DFT results

| crystal | space group | system | method | DOS within ~0.4 eV of EF [states/eV per atom] |
|---|---|---|---|---|
| La2Ni2GeSi | P4mm | neutral Ge-on-Si antisite, 24-atom cell | HSE06 hybrid DFT | 0.523 |